Calculated properties

* Pd2InAs (P4/mmm): r2SCAN magnetization M 0.00 Bohr magnetons per atom
* Pd₂Pt (Immm): PBEsol magnetization M 0.00 Bohr magnetons per atom
* RbZnSb₂ (P2₁/c): r2SCAN magnetization M 0.00 Bohr magnetons per atom
* TiNiAl (Cmcm): r2SCAN magnetization M 0.35 Bohr magnetons per atom
* Sr₂SnSe₄ (Fd-3m): r²SCAN+rVV10 magnetization M 0.00 Bohr magnetons per atom
* Mn3Ni2PtSb3 (P3m1): r2SCAN magnetization M 1.37 Bohr magnetons per atom
* YPd2Be2 (P4/mmm): r2SCAN magnetization M 0.00 Bohr magnetons per atom
* Co4H (P63/mmc): r2SCAN magnetization M 1.35 Bohr magnetons per atom
* CuScSe2 (P3m1): r2SCAN magnetization M 0.00 Bohr magnetons per atom
* Pr₂Mo₂Si₄C (Cmmm): PBE (remark: 4f moments left out) magnetization M 0.00 Bohr magnetons per atom
* SbOCl (antimony(III) oxychloride) (Pnma): r²SCAN+rVV10 magnetization M 0.00 Bohr magnetons per atom
* SrAg₃(PO₄)₂ (C2/m): r2SCAN magnetization M 0.00 Bohr magnetons per atom